Simulation summary

Al3GaTe6 (#1)
functional: DFT (r2SCAN)
volume of the conventional unit cell: 326.3 Å³
number of formula units Z: 1

AsCl2Hg2 (#12)
functional: DFT (r2SCAN)
volume of the conventional unit cell: 1043 Å³
number of atoms in the cell: 40
volume per atom: 26.07 Å³

Y2InGaO6 (P-6m2)
functional: DFT (PBE)
volume of the conventional unit cell: 136.5 Å³
number of formula units Z: 1

tin antimonide (#191)
functional: DFT (PBEsol)
volume of the conventional unit cell (2 atoms): 54.36 Å³

AgScTa (#129)
functional: SCAN
volume of the conventional unit cell: 113.1 Å³
number of formula units Z: 2

Ga3O6V (#15)
functional: r2SCAN+U
volume of the conventional unit cell (Z = 4): 425.6 Å³

Ni5Pd3 (#139)
functional: DFT (PBE)
volume of the conventional unit cell: 203.8 Å³
number of formula units Z: 2
volume per atom: 12.74 Å³

In2N4ScY (#99)
functional: hybrid DFT (HSE06)
volume of the conventional unit cell: 102.1 Å³
number of formula units Z: 1

D022 Ni3V
functional: DFT (r2SCAN)
volume of the conventional unit cell: 86.80 Å³
number of atoms in the cell: 8
volume per atom: 10.85 Å³

Rb2SeF6 (Fm-3m)
functional: PET-MAD-S 1.6 (machine-learned potential)
volume of the conventional unit cell (36 atoms): 622.8 Å³

VNi5 (Cmmm)
functional: HISS
volume of the conventional unit cell: 126.2 Å³
number of atoms in the cell: 12
volume per atom: 10.52 Å³

Al3Ni2Pt (#65)
functional: MACE-MPA-0 (machine-learned potential)
volume of the conventional unit cell (12 atoms): 155.7 Å³

IrTa8 (#139)
functional: DFT (r2SCAN)
volume of the conventional unit cell (Z = 2): 314.2 Å³

CrRuFeAl (F-43m)
functional: DFT (PBEsol)
volume of the conventional unit cell (16 atoms): 192.7 Å³

NaCaBe4As4 (Cmmm)
functional: r2SCAN+rVV10
volume of the conventional unit cell (Z = 2): 342.4 Å³

AgBr2Cl (#11)
functional: DFT (r2SCAN)
volume of the conventional unit cell: 225.4 Å³
number of atoms in the cell: 8

Hg2Pt3 (#164)
functional: MS0
volume of the conventional unit cell (Z = 1): 83.06 Å³

Fe3Mn2Pd7 (#69)
functional: PET-OMat-S (machine-learned potential)
remark: not the ground state
volume of the conventional unit cell (Z = 4): 698.6 Å³

AgCo7Ni2 (#156)
functional: MACE-MPA-0 (machine-learned potential)
volume of the conventional unit cell (10 atoms): 116.8 Å³

Ge2Pd5Sc (#71)
functional: DFT (PBEsol)
volume of the conventional unit cell (16 atoms): 257.3 Å³
volume per atom: 16.08 Å³

CaGeSe4Tl2 (#121)
functional: BEEF-vdW
volume of the conventional unit cell: 484.6 Å³
number of atoms in the cell: 16

Ti2W (#139)
functional: r2SCAN+SOC
volume of the conventional unit cell: 99.22 Å³
number of formula units Z: 2

CGeSi2 (#31)
functional: DFT (PBEsol)
volume of the conventional unit cell: 117.5 Å³
number of formula units Z: 2

Sr3WO6 (Cmce)
functional: r2SCAN+U
volume of the conventional unit cell (160 atoms): 2331 Å³

spinel magnesium gallate (#227)
functional: DFT (PBEsol)
volume of the conventional unit cell (56 atoms): 594.6 Å³
volume per atom: 10.62 Å³

NaReO4 (I41/a)
functional: DFT (r2SCAN)
volume of the conventional unit cell: 330.7 Å³
number of formula units Z: 4

LiSe (#64)
functional: hybrid DFT (HSE06)
volume of the conventional unit cell: 315.0 Å³
number of atoms in the cell: 16

AlCoZr (#62)
functional: DFT (r2SCAN)
volume of the conventional unit cell (12 atoms): 187.2 Å³

AlC3Ta4 MAX phase
functional: DFT (r2SCAN)
volume of the conventional unit cell: 204.5 Å³
number of atoms in the cell: 16

Rh2TiZn (#225)
functional: DFT (PBEsol)
volume of the conventional unit cell: 217.7 Å³
number of atoms in the cell: 16
volume per atom: 13.60 Å³

Ta (Fm-3m)
functional: EAM (force field)
volume of the conventional unit cell (4 atoms): 70.97 Å³

AlCuGaNi (#216)
functional: HSEsol+SOC
volume of the conventional unit cell (16 atoms): 194.2 Å³
volume per atom: 12.14 Å³